Calculated properties

- Sr2LaMg9 (R-3m): r2SCAN meta-GGA unit-cell volume (hexagonal axes) 1036 Å³, number of atoms in the cell 36
- TaWSe4 (P-3m1): rVV10 unit-cell volume (12 atoms) 265.3 Å³